Computed values

1. TiAl2Si (I4/mmm, no. 139): PBEsol+DMFT at 600 K with a fixed double counting, paramagnetic energy gap from paramagnetic DMFT 0.0 eV, DFT+DMFT mass enhancement factor 1.12, DMFT-calculated electronic heat capacity coefficient per f.u. 5.4 mJ/(mol K²), largest unscreened (instantaneous) local moment along one axis within DMFT 1.65 μ_B, largest long-time local moment (z component, paramagnetic DMFT) 0.13 μ_B
2. In13Sn3 (Amm2, no. 38): r²SCAN worst-axis ρ_0λ 13.1 ×10⁻¹⁶ Ω m²
3. Sc2CoAl3 (P63/mmc, no. 194): r²SCAN interband ε_2 at 0.5 eV 63, interband ε_2 at 0.75 eV 53, interband ε_2 at 1 eV 37, interband ε_2 at 1.25 eV 32, interband ε_2 at 1.5 eV 27, interband ε_2 at 2 eV 25
4. Ag2PbAuCl6 (P-1): r²SCAN+rVV10 occupied Au 5d band centre relative to the VBM -3.42 eV, Cl 3p PDOS per atom integrated over occupied states 5.5, occupied Cl 3p band centre relative to the VBM -3.04 eV
5. K2LiAlP2 (Ibam, no. 72): r²SCAN max. polar LO freq. 435 cm⁻¹
6. SrHfCu4Al2 (P-6m2, no. 187): HSE06 enthalpy of formation -0.2 eV atom⁻¹
7. MgPd2PtO6 (Cmmm), interstitial O: r²SCAN with HSE06 band edges (remark: further charges may be stable) charge-state transition level (2+/0) under the CBM 0.48 eV
8. CaSi2O5 (P-1), at 600 K: r²SCAN third-order anharmonic force in classically sampled thermal configurations as a percent of the harmonic force 17, percentage contribution of four-phonon processes to the scattering of heat-carrying phonons 9, wave-like tunneling share of κ_L in percent 30
9. V4ZrS10 (P-3m1, no. 164), -1% (0001) biaxial strain: PBEsol+DMFT largest lasting magnetic moment of any d shell in the paramagnetic regime 0.581 μ_B, largest equal-time local magnetic moment of any d shell 1.860 μ_B, quasiparticle mass enhancement factor m*/m_b 1.520
10. PaNpPu2S4 (P2/m, no. 10): HSE06 theoretical band gap 0.0 eV
11. NaBeAs (P4/nmm): PBEsol low-frequency dielectric constant 14
12. Ru2O5 (C2/m, no. 12): r²SCAN wavenumber of the lowest-lying optical phonon at the Brillouin zone centre (negative if imaginary) 170.3 cm⁻¹